Task: estimate the r2SCAN+rVV10 result for SnSO4 [Pnma] (remark: without LO-TO splitting).
Answer: highest optical phonon frequency at Γ 1241 cm⁻¹

Task: estimate the r2SCAN+rVV10 result for half-Heusler YbPdBi.
Answer: maximum spin moment within an atomic sphere 0.44 μB

Task: estimate the DFT (r2SCAN) result for Ir5Pt [P4/mmm].
Answer: 5d-projected electron count per Ir site in the occupied bands 7.8, centre of gravity of the occupied Ir 5d states with respect to the Fermi energy -3.95 eV, 5d-projected electron count per Pt site in the occupied bands 8.9 and centre of gravity of the occupied Pt 5d states with respect to the Fermi energy -4.10 eV

Q: What does r2SCAN+rVV10 give for amorphous Sb23Se77 (remark: a learned potential made the glass)?
A: The c_v (harmonic, 100 K) is 0.213 J/(g K), the c_v (harmonic, 150 K) is 0.244 J/(g K), the c_v (harmonic, 200 K) is 0.259 J/(g K), the c_v (harmonic, 250 K) is 0.266 J/(g K), the c_v (harmonic, 300 K) is 0.270 J/(g K) and the c_v (harmonic, 400 K) is 0.275 J/(g K).

Q: What does DFT (r2SCAN) give for Pr3Os4Ge13(110) surface [Pm-3n]?
A: The γ_surf is 1.2 J/m^2.

Q: What does DFT (r2SCAN) give for AgRh(SO4)2 [C2/m]?
A: The stiffness matrix element C46 is -5.3 GPa.

Q: What does r2SCAN+rVV10 give for rhombohedral Bi2Te2S(0001)/tetragonal Cs2HgO2(001)?
A: The W_sep is 0.22 J/m^2 and the shortest nearest-neighbor distance across the interface is 3.82 angstrom.

Q: What does DFT (r2SCAN) give for CoAuS2 [P63/mmc] (T = 300 K)?
A: The Λ_median of heat-carrying phonons is 89 nm, the median velocity of the phonons responsible for heat conduction is 3.2 km/s and the median relaxation time of heat-carrying phonons is 24 ps.

Q: What does DFT (r2SCAN) give for the Mössbauer hyperfine parameters of 99Ru in BaRu2Xe5F22 [Fmmm]?
A: The isomer shift at Ru nuclei with respect to a metallic Ru absorber is 0.08 mm/s, the Mössbauer quadrupole coupling of ruthenium is 0.23 mm/s, the V_zz(Ru) is 2.92 ×10²¹ V/m² and the EFG asymmetry parameter η at the Ru site is 0.02.

Task: estimate the r2SCAN+rVV10 result for RbBaSb [P63/mmc].
Answer: ΔH_f -1.0 eV per atom

Q: What does DFT (r2SCAN) give for La6Ir3As [P21/m]?
A: The plasma frequency ω_p is 1.62 eV, the v_F,rms is 2.34 ×10⁵ m/s, the ρλ is 47.9 ×10⁻¹⁶ Ω m², the minimum unscreened plasma frequency is 1.40 eV, the maximum plasma energy ħω_p is 1.80 eV and the resistivity × MFP along the best axis is 39.0 ×10⁻¹⁶ Ω m².

Task: estimate the DFT (LDA) result for SiGe13 [I-4m2] (remark: doubtful: the gap is so narrow that the bands may be crossed or inverted).
Answer: calculated minimum direct band gap 0.121 eV

Q: What does HSE03 give for Ti6SnPb [F4132] (2 + 2 superlattice)?
A: The calculated band gap is 0.0 eV.

Q: What does DFT (r2SCAN) give for berthierite (FeSb2S4) (T = 300 K)?
A: The single-grain lattice thermal conductivity κ_l (a axis, 100 nm grain) is 0.67 W/(m·K), the lattice contribution to the thermal conductivity along b within one grain of size 100 nm is 2.0 W/(m·K) and the phonon thermal conductivity in the c direction inside one 100 nm grain is 0.50 W/(m·K).

Q: What does MS0 give for ordered Hg0.2Mg0.8S0.4Te0.6 [R3m]?
A: The calculated minimum direct band gap is 0.750 eV.

Task: estimate the DFT (r2SCAN) result for CuIn2GeO6 [Pbca].
Answer: calculated band gap 1.4 eV